DFT results

TiWO5 (I4mm); PET-MAD-S 1.6 (machine-learned potential); unit-cell volume (14 atoms) 241.0 Å³; volume per atom 17.21 Å³
orthorhombic Pb$_4$SnS$_3$TeSe (#44); PET-OMat-S (machine-learned potential); unit-cell volume (20 atoms) 581.5 Å³
trigonal SrGaGeH (#156); r²SCAN; unit-cell volume (4 atoms) 76.72 Å³; volume per atom 19.18 Å³
monoclinic Mg$_2$CdGe$_3$O$_6$ (#8); GGA-PBEsol; unit-cell volume (24 atoms) 336.0 Å³
BaCaCo4O7 (P1); r2SCAN+U; unit-cell volume (13 atoms) 176.7 Å³
BaAg2P4 (Fddd); GGA-PBEsol; unit-cell volume 1215 Å³; number of atoms in the cell 56
monoclinic Sn$_2$Cd$_4$Se$_3$Te$_3$ (#8); GGA-PBEsol; unit-cell volume 752.8 Å³; number of formula units Z 2
orthorhombic In$_5$AlAs$_4$Sb$_2$ (#25); GGA-PBEsol; unit-cell volume 352.1 Å³; number of formula units Z 1
L12 PtFe3 (Pm-3m); GGA-PBE; unit-cell volume (Z = 1) 52.48 Å³
monoclinic (C$_6$O$_2$Br$_4$)(Cl$_2$) (#14); r2SCAN+D4; unit-cell volume 570.1 Å³; number of formula units Z 2
orthorhombic TaMo$_5$ (#65); r²SCAN; unit-cell volume (12 atoms) 191.7 Å³
rhombohedral FeCo$_3$ (#166); MEAM (force field); unit-cell volume (hexagonal axes) 135.5 Å³; number of formula units Z 3
BiAsSe3 (R3m); r2SCAN+rVV10; unit-cell volume (hexagonal axes, 15 atoms) 390.2 Å³
monoclinic strontium mononitride (SrN) (#12); GGA-PBEsol; unit-cell volume 331.7 Å³; number of formula units Z 8
orthorhombic NaLiFe$_2$Cl$_6$ (#31); r²SCAN; unit-cell volume 425.6 Å³; number of formula units Z 2
tetragonal SmSF (#129); r²SCAN; unit-cell volume (6 atoms) 105.0 Å³; volume per atom 17.50 Å³
Eu4MgZn3Ge4 (Imm2); SevenNet-0 (machine-learned potential); unit-cell volume 567.0 Å³; number of atoms in the cell 24
tetragonal MgLi$_2$SiS$_4$ (#121); LDA; unit-cell volume 307.3 Å³; number of formula units Z 2; volume per atom 19.20 Å³
cubic MgCd$_3$Te$_4$ (#215); SCAN+rVV10; unit-cell volume (8 atoms) 272.7 Å³; volume per atom 34.08 Å³
tetragonal zirconium(IV) oxide; MACE-MPA-0 (machine-learned potential); unit-cell volume 70.57 Å³; number of atoms in the cell 6; volume per atom 11.76 Å³
rhombohedral CdSc$_2$O (#160); r²SCAN; unit-cell volume (hexagonal axes, Z = 3) 200.1 Å³
Dy10FeGa3 (P63/mmc); GGA-PBE; unit-cell volume (Z = 2) 731.9 Å³
orthorhombic Zn$_2$CrMn$_2$O$_8$ (#31); PBE+U; unit-cell volume 279.0 Å³; number of formula units Z 2
tetragonal La$_2$CrO$_6$ (#121); GGA-PBEsol; unit-cell volume 278.7 Å³; number of atoms in the cell 18; volume per atom 15.49 Å³
LiOH·3H2O (P1); r2SCAN+rVV10; unit-cell volume 81.12 Å³; number of formula units Z 1
tetragonal Pb$_2$GaSbO$_6$ (#123); optB88-vdW; unit-cell volume (Z = 1) 128.8 Å³
tetragonal Zn$_2$SeTe (#115); PBE+U; unit-cell volume 106.3 Å³; number of atoms in the cell 4
cubic ThCoBi (#216); r²SCAN; unit-cell volume (12 atoms) 287.3 Å³; volume per atom 23.94 Å³
Ni (P63/mmc); r²SCAN; unit-cell volume 42.20 Å³; number of atoms in the cell 4
hexagonal trisodium antimonide; GGA-PBE; unit-cell volume (8 atoms) 239.0 Å³
cubic Mo$_{12}$SnPb$_3$ (#202); r²SCAN; unit-cell volume 1088 Å³; number of atoms in the cell 64
Ba3Sr (P-6m2); PET-OMAD-S (machine-learned potential); unit-cell volume 226.7 Å³; number of formula units Z 1